{"formula": "Li3AuO3", "sg": "No. 12", "xc": "HSE06 hybrid DFT", "conventional cell volume [Å³]": 294.0, "number of atoms in the cell": 28}
{"formula": "CrCoPd6", "sg": "No. 123", "xc": "HSE06 hybrid DFT", "remark": "not the ground state; doubtful", "unit cell volume (8 atoms) [Å³]": 118.9}
{"formula": "HfCr3C2N2", "sg": "C2/m", "xc": "PET-OMat-S (machine-learned potential)", "unit cell volume (Z = 2) [Å³]": 152.5}
{"formula": "Fe2IrSi", "sg": "P4/nmm", "xc": "r2SCAN meta-GGA", "cell volume (8 atoms) [Å³]": 96.48}
{"formula": "CoIr6Al", "sg": "No. 123", "xc": "DFT (PBEsol)", "cell volume V [Å³]": 108.2, "number of formula units Z": 1}
{"formula": "Sc2HgC", "sg": "R-3m", "xc": "DFT (PBEsol)", "unit cell volume (hexagonal axes) [Å³]": 209.6, "number of formula units Z": 3}
{"formula": "CaO2", "sg": "Pa-3", "xc": "r2SCAN meta-GGA", "conventional cell volume (12 atoms) [Å³]": 158.5, "volume per atom [Å³]": 13.21}
{"formula": "SrCa5Mg4", "sg": "P4/mmm", "xc": "r2SCAN meta-GGA", "volume of the unit cell [Å³]": 349.4, "number of atoms in the cell": 10}
{"formula": "Fe2S3", "sg": "R-3", "xc": "MACE-MPA-0 (machine-learned potential)", "cell volume V (hexagonal axes) [Å³]": 427.5, "number of atoms in the cell": 30, "volume per atom [Å³]": 14.25}
{"formula": "TaRuSb", "sg": "F-43m", "xc": "DFT (PBE)", "conventional cell volume [Å³]": 236.2, "number of formula units Z": 4, "volume per atom [Å³]": 19.68}
{"formula": "WSSe", "sg": "R3m", "xc": "PBE+D3(BJ)", "volume of the conventional unit cell (hexagonal axes, Z = 3) [Å³]": 166.5}
{"formula": "CuPdAsSe2", "sg": "Cmc21", "xc": "r2SCAN meta-GGA", "volume of the unit cell (20 atoms) [Å³]": 392.6}
{"formula": "Ga4As3N", "sg": "No. 221", "xc": "GFN1-xTB (tight binding)", "volume of the unit cell (8 atoms) [Å³]": 139.4}
{"formula": "tetragonal strontium disilicide", "xc": "PET-OMAD-S (machine-learned potential)", "unit cell volume [Å³]": 264.3, "number of formula units Z": 4}
{"formula": "Zn3CoO4", "sg": "Pmn21", "xc": "r2SCAN meta-GGA", "conventional cell volume (Z = 2) [Å³]": 188.5}
{"formula": "bobierrite (Mg3(PO4)2·8H2O)", "xc": "r²SCAN+rVV10", "unit cell volume [Å³]": 1218, "number of formula units Z": 4}
{"formula": "ScMo6S8", "sg": "No. 2", "xc": "r2SCAN meta-GGA", "cell volume V (15 atoms) [Å³]": 288.9}
{"formula": "ZrCl4", "sg": "P21212", "xc": "r²SCAN+rVV10", "cell volume V (50 atoms) [Å³]": 1341}
{"formula": "CsCl (caesium chloride)", "sg": "No. 139", "xc": "DFT (PBE)", "unit-cell volume [Å³]": 2450, "number of atoms in the cell": 36, "volume per atom [Å³]": 68.06}
{"formula": "Al5InWO12", "sg": "No. 1", "xc": "PET-OMat-S (machine-learned potential)", "unit cell volume [Å³]": 189.6, "number of formula units Z": 1}
{"formula": "WMoRu4Cu2", "sg": "No. 38", "xc": "PET-OMAD-S (machine-learned potential)", "cell volume V [Å³]": 213.2, "number of atoms in the cell": 16, "volume per atom [Å³]": 13.33}
{"formula": "BaRhAg2", "sg": "No. 160", "xc": "r2SCAN meta-GGA", "volume of the conventional unit cell (hexagonal axes) [Å³]": 308.3, "number of atoms in the cell": 12}
{"formula": "MoNb2N3", "sg": "No. 189", "xc": "r2SCAN meta-GGA", "unit cell volume [Å³]": 127.4, "number of atoms in the cell": 12}
{"formula": "NaCl-type terbium monoselenide", "xc": "MACE-MPA-0 (machine-learned potential)", "unit cell volume [Å³]": 193.4, "number of formula units Z": 4}